When AuNi2PdSc4 in R-3m, #166 is calculated with r²SCAN, the energy above hull (E_hull) is 34 meV/atom, the cohesive energy of the solid is 4.76 eV/atom, the density of states at the Fermi energy is 0.62 per eV per atom, the unrenormalized Sommerfeld coefficient γ0 is 11.76 mJ/(mol K²), the density is 7.24 g/cm^3 and the formation energy with SOC is -0.656 eV/atom.
We ran r²SCAN on H5MnPa in Immm, #71 and found that its energy above hull (E_hull) is 23 meV/atom, its cohesive energy of the solid is 3.31 eV/atom, its density of states at the Fermi energy is 0.26 per eV per atom, its unrenormalized Sommerfeld coefficient γ0 is 4.34 mJ/(mol K²), its density is 8.98 g/cm^3 and its formation energy with SOC is -0.270 eV/atom.